Computed values

[r2SCAN+rVV10] tetragonal Ru4NiAu (P4/mmm): unit-cell volume (Z = 1) = 81.99 Å³
[PBE] cubic InI (Pm-3m): unit cell volume = 75.60 Å³, number of formula units Z = 1
[PET-OMat-S (machine-learned potential)] PtPdSi2 (P21/m): volume of the conventional unit cell = 121.7 Å³, number of atoms in the cell = 8
[r²SCAN] rhombohedral RuNiSi4 (R-3m): cell volume (hexagonal axes, 18 atoms) = 250.7 Å³
[r²SCAN] orthorhombic TaNbB4 (Cmcm): conventional cell volume = 220.1 Å³, number of formula units Z = 4
[r2SCAN+rVV10] Pd7Pb (Fm-3m): unit cell volume = 501.7 Å³, number of formula units Z = 4
[PBEsol] orthorhombic TaPt2 (Cmcm): unit-cell volume (Z = 4) = 190.2 Å³, volume per atom = 15.85 Å³
[BEEF-vdW] tetragonal AgAlPbTe4 (I-4): unit cell volume = 511.4 Å³, number of atoms in the cell = 14, volume per atom = 36.53 Å³
[PBE] Tb2Fe8Co6Tl3 (R-3m): unit cell volume (hexagonal axes) = 878.4 Å³, number of atoms in the cell = 57
[r²SCAN] monoclinic Ag4RuO5 (C2/c): volume of the conventional unit cell = 1121 Å³, number of formula units Z = 8, volume per atom = 14.01 Å³
[r²SCAN] triclinic AlSi2B4O5N4(OH) (P-1): cell volume V (36 atoms) = 364.0 Å³, volume per atom = 10.11 Å³
[r²SCAN] cubic YPtSn (F-43m): cell volume V = 289.9 Å³, number of atoms in the cell = 12, volume per atom = 24.16 Å³